Calculated properties

Crystal & Symmetry & Method & Result \\
\hline
SrCa3O8 & P2 & GGA-PBEsol & volume of the conventional unit cell (12 atoms) 156.0 Å³ \\
CsK2As7 & P-1 & r²SCAN & unit cell volume 690.8 Å³; number of atoms in the cell 20 \\
Mn8Sn2B3 & Pmmn & r²SCAN & unit-cell volume (Z = 2) 334.6 Å³; volume per atom 12.87 Å³ \\
Ir2Co3AgAl6 & P-3m1 & PET-OMat-S (machine-learned potential) & unit cell volume (12 atoms) 158.1 Å³ \\
HfIr3 & Pm-3m & r²SCAN & unit-cell volume 61.25 Å³; number of atoms in the cell 4 \\
bismuth copper oxytelluride & P4/nmm & r²SCAN & volume of the unit cell (Z = 2) 156.3 Å³ \\
ZnWO4 & P6422 & GGA-PBE & conventional cell volume (18 atoms) 388.4 Å³ \\
Ta2WS6 & Cm & PBE+D3(BJ) & unit cell volume (Z = 2) 326.6 Å³; volume per atom 18.14 Å³ \\